DFT results

amorphous Ge–Si–Sb–Te–Se (37 at.% Ge, 6 at.% Si, 6 at.% Sb, 14.3 at.% Te and 36.7 at.% Se) was studied in HSE06 (remark: a learned potential made the glass), where its calculated gap without tail states equals 1.683 eV.
amorphous Si–As–Se (7 at.% Si, 16 at.% As and 77 at.% Se) was studied in HSE06 (remark: a learned potential made the glass), where its calculated gap without tail states equals 2.408 eV.